compound & symmetry & method & result \\
\hline
BiBa$_{2}$As & Cmcm, no. 63 & r2SCAN+rVV10 & volume of the unit cell 595.8 Å³; number of atoms in the cell 16 \\
ZnTiZr$_{4}$ & Cmmm, no. 65 & MACE-MPA-0 (machine-learned potential) & volume of the unit cell 246.4 Å³; number of atoms in the cell 12 \\
Sc$_{4}$Sb$_{3}$Se & Cmmm, no. 65 & PBEsol & volume of the unit cell 372.2 Å³; number of formula units Z 2 \\
LiFeBr4 & I-4 & AM05 & volume of the unit cell 444.2 Å³; number of formula units Z 2 \\
Sc2Mn3Co & C2/m & r2SCAN & volume of the unit cell 185.5 Å³; number of atoms in the cell 12 \\
SiGe7 & P3m1 & GFN1-xTB (tight binding) & volume of the unit cell 192.2 Å³; number of formula units Z 1 \\
V$_{2}$YGdO$_{8}$ & I$\bar{4}$m2, no. 119 & r2SCAN+U & volume of the unit cell 324.7 Å³; number of atoms in the cell 24 \\
InSc$_{2}$N$_{3}$ & P$\bar{3}$m1, no. 164 & PET-OMAD-S+D3(BJ) (machine-learned potential) & volume of the unit cell (6 atoms) 68.04 Å³; volume per atom 11.34 Å³ \\
Nb$_{6}$Mg$_{3}$O$_{11}$ & P$\bar{3}$m1, no. 164 & r2SCAN & volume of the unit cell 236.6 Å³; number of atoms in the cell 20 \\
GaB$_{3}$N$_{2}$P$_{2}$ & Amm2, no. 38 & PBEsol & volume of the unit cell (16 atoms) 165.4 Å³ \\
Ga$_{2}$GeSe & I$\bar{4}$2d, no. 122 & PBEsol & volume of the unit cell 377.8 Å³; number of formula units Z 4 \\
Hf$_{3}$Li$_{5}$Se$_{8}$ & R$\bar{3}$m, no. 166 & r2SCAN+rVV10 & volume of the unit cell (hexagonal axes, 48 atoms) 949.9 Å³ \\
CaZn2N2 & P-3m1 & r2SCAN+rVV10 & volume of the unit cell (Z = 1) 60.75 Å³ \\
MnSr$_{2}$O$_{3}$ & Immm, no. 71 & r2SCAN & volume of the unit cell 176.6 Å³; number of formula units Z 2; volume per atom 14.72 Å³ \\
BeK$_{2}$SiSe$_{4}$ & I$\bar{4}$2m, no. 121 & r2SCAN & volume of the unit cell 393.0 Å³; number of formula units Z 2 \\
L10 CdPd & - & r2SCAN & volume of the unit cell 33.80 Å³; number of atoms in the cell 2 \\